{"compound": "orthorhombic BaSrAl₄O₈", "space_group": "Imm2", "method": "r2SCAN meta-GGA", "elastic constant (C11) [GPa]": 153, "elastic constant (C12) [GPa]": 52.7, "elastic constant (C13) [GPa]": 44.7, "elastic constant (C22) [GPa]": 193, "elastic constant (C23) [GPa]": 68.4, "elastic constant (C33) [GPa]": 151}
{"compound": "rhombohedral Ge₃Sb₂Se₂Te₄", "space_group": "R3m", "method": "HSE12s", "calculated band gap [eV]": 0.18}
{"compound": "monoclinic calcium titanate (CaTiO₃)", "space_group": "P2₁/c", "system": "absolute temperature 300 K", "method": "r2SCAN meta-GGA", "frequency below which heat is carried (50%) [cm-1]": 70, "frequency below which heat is carried (90%) [cm-1]": 228}
{"compound": "tetragonal MgRhZn₂", "space_group": "I4/mmm", "method": "r2SCAN meta-GGA", "electrons per atom (filled shells, Rh 4d)": 8.9, "band centre from the Fermi level (filled shells, Rh 4d) [eV]": -2.25, "electrons per atom (filled shells, Zn 3d)": 10, "band centre from the Fermi level (filled shells, Zn 3d) [eV]": -7.39}
{"compound": "orthorhombic La₃GaSi₃", "space_group": "Imm2", "method": "r2SCAN meta-GGA", "states at the Fermi level per eV per atom of its element (La 5d)": 0.62, "states at the Fermi level per eV per atom of its element (La 4f)": 0.087, "states at the Fermi level per eV per atom of its element (Ga 4s)": 0.024, "states at the Fermi level per eV per atom of its element (Ga 4p)": 0.17, "states at the Fermi level per eV per atom of its element (Si 3p)": 0.18}
{"compound": "RbZn2P3O10", "space_group": "C2/c", "method": "r2SCAN meta-GGA", "energy above hull [meV/atom]": 0.0, "cohesive energy [eV/atom]": 4.92, "density [g/cm³]": 3.16}
{"compound": "rhombohedral Ca₂RhAl₃", "space_group": "R3̄m", "method": "r2SCAN meta-GGA", "energy of formation [eV per atom]": -0.55}
{"compound": "LiInS2", "space_group": "R-3m", "method": "HSE06 hybrid DFT", "energy of formation [eV per atom]": -0.99}
{"compound": "trigonal ScNb₃Sn₂C₂", "space_group": "P3m1", "method": "r2SCAN meta-GGA", "resistivity times mean free path along worst axis [×10⁻¹⁶ Ω m²]": 49.1}
{"compound": "monoclinic Cs₂BaCd₂Se₄", "space_group": "C2/m", "system": "(010) slab, thickness t = 8.9 Å", "method": "HISS+SOC", "calculated smallest direct gap [eV]": 2.215}
{"compound": "monoclinic C₁₂H₁₂CdO₆", "space_group": "C2/c", "method": "r2SCAN+rVV10", "elastic constant (C44) [GPa]": 16.2, "elastic constant (C55) [GPa]": 6.6, "elastic constant (C66) [GPa]": 5.1, "elastic constant (C15) [GPa]": -0.2, "elastic constant (C25) [GPa]": 0.4, "elastic constant (C35) [GPa]": 0.4}
{"compound": "RuIrGe2", "space_group": "Pmc21", "system": "193Ir Mössbauer spectrum", "method": "r2SCAN meta-GGA", "isomer shift against Ir metal (Ir) [mm/s]": -1.09}
{"compound": "Ba4AgF10", "space_group": "R-3m", "method": "r2SCAN meta-GGA", "remark": "has imaginary modes", "most imaginary phonon frequency [cm-1]": -185}
{"compound": "tetragonal Ba₂AgAu₃Ga₄", "space_group": "P4̄m2", "method": "r2SCAN meta-GGA", "mean Bader basin volume (Ba) [Å³]": 25.6, "mean Bader basin volume (Ag) [Å³]": 22.6, "mean Bader basin volume (Au) [Å³]": 27.7, "mean Bader basin volume (Ga) [Å³]": 18.0}
{"compound": "Cd3Sr on amorphous SiO2", "method": "r2SCAN meta-GGA", "remark": "a learned potential made the glass", "effective work function [eV]": 3.15, "work function of the parted electrode [eV]": 2.60, "unrelaxed work of separation [J/m²]": 1.36}
{"compound": "orthorhombic BaPd₅Bi₃", "space_group": "Cmcm", "method": "r2SCAN meta-GGA", "field gradient Vzz (Ba) [×10²¹ V/m²]": 2.51, "field gradient's asymmetry (Ba)": 0.31, "quadrupole coupling size (Ba) [MHz]": 14.3, "highest NQR line (Ba) [MHz]": 7.29}
{"compound": "hexagonal Hf₂NiAs₂", "space_group": "P6₃/mmc", "method": "r2SCAN meta-GGA", "interband ε2 (0.5 eV)": 54, "interband ε2 (0.75 eV)": 48, "interband ε2 (1 eV)": 36, "interband ε2 (1.25 eV)": 30, "interband ε2 (1.5 eV)": 26, "interband ε2 (2 eV)": 25}
{"compound": "trigonal NaSc₅Ni₄Bi₄Te₂", "space_group": "P3m1", "method": "HSE06 hybrid DFT", "calculated band gap [eV]": 0.21}
{"compound": "olivine-type Mg₂SiS₄", "system": "Ni-for-Mg substitution, site 4a: 0 0 0", "method": "r2SCAN with HSE06 band edges", "transition level above valence band (+2/+1) [eV]": 0.03, "transition level below conduction band (+2/+1) [eV]": 4.00, "transition level above valence band (+1/0) [eV]": 0.75, "transition level below conduction band (+1/0) [eV]": 3.28, "transition level above valence band (0/-1) [eV]": 3.24, "transition level below conduction band (0/-1) [eV]": 0.78}
{"compound": "trigonal BaIrTeO₆", "space_group": "P312", "method": "r2SCAN meta-GGA", "mean electron mass [electron masses]": 8.70}
{"compound": "trigonal Ir₂RhCo₃", "space_group": "P3m1", "method": "r2SCAN meta-GGA", "remark": "without LO-TO splitting", "top optical phonon [cm⁻¹]": 270}
{"compound": "monoclinic LuIn₃O₆", "space_group": "C2", "system": "spin polarization neglected", "method": "r2SCAN meta-GGA", "energy of formation [eV per atom]": -2.34}
{"compound": "Sc3CrS6", "space_group": "R-3", "method": "r2SCAN meta-GGA", "elastic constant (C11) [GPa]": 134, "elastic constant (C12) [GPa]": 39.4, "elastic constant (C13) [GPa]": 42.1, "elastic constant (C33) [GPa]": 118, "elastic constant (C44) [GPa]": 47.5, "elastic constant (C14) [GPa]": -1.4}
{"compound": "tetragonal MoFeIr₆", "space_group": "P4/mmm", "system": "recoil-free γ-ray resonance absorption by iridium-193", "method": "r2SCAN meta-GGA", "mean isomer shift against Ir metal [mm/s]": 0.46}